First-principles data

AlIn4Ca5 in P4/mmm, tetragonal by r²SCAN => wavelength at the reflectance minimum 520 nm, reflectivity at the dip wavelength 50 %
Cu2PdMg8 in Immm, orthorhombic by r²SCAN => wavelength at the reflectance minimum 670 nm, reflectivity at the dip wavelength 61 %
HoPd2Sn in Fm-3m by r²SCAN => wavelength at the reflectance minimum 440 nm, reflectivity at the dip wavelength 23 %
AlPtLaSi2 in I4mm, tetragonal by r²SCAN => wavelength at the reflectance minimum 410 nm, reflectivity at the dip wavelength 49 %
La2AgAl7 in P4mm by r²SCAN => wavelength at the reflectance minimum 480 nm, reflectivity at the dip wavelength 57 %
Ta2GeB in P6_3/mmc, hexagonal by r²SCAN => wavelength at the reflectance minimum 550 nm, reflectivity at the dip wavelength 44 %
BaLaB2O6 in R-3, rhombohedral by r²SCAN => wavelength at the reflectance minimum 590 nm, reflectivity at the dip wavelength 2 %
CaLa2Au3 in P4/mmm by r²SCAN => wavelength at the reflectance minimum 410 nm, reflectivity at the dip wavelength 22 %
Nb3Se4 in P6_3/m, hexagonal by r²SCAN => wavelength at the reflectance minimum 730 nm, reflectivity at the dip wavelength 39 %
Bi2Sc2Ba2As in I4/mmm, tetragonal by r2SCAN+rVV10 => wavelength at the reflectance minimum 400 nm, reflectivity at the dip wavelength 37 %
SrIrGe in P4/nmm by r2SCAN+rVV10 => wavelength at the reflectance minimum 440 nm, reflectivity at the dip wavelength 30 %
Al20V2Ca in Fd-3m, cubic by r²SCAN => wavelength at the reflectance minimum 610 nm, reflectivity at the dip wavelength 66 %
Al8PdY2 in P4/mmm, tetragonal by r²SCAN => wavelength at the reflectance minimum 690 nm, reflectivity at the dip wavelength 53 %
AlNiNb in I4mm, tetragonal by r²SCAN => wavelength at the reflectance minimum 630 nm, reflectivity at the dip wavelength 50 %
Rh5TiAs in P4/mmm, tetragonal by r²SCAN => wavelength at the reflectance minimum 690 nm, reflectivity at the dip wavelength 52 %
SrLaPd4 in F-43m by r²SCAN => wavelength at the reflectance minimum 450 nm, reflectivity at the dip wavelength 43 %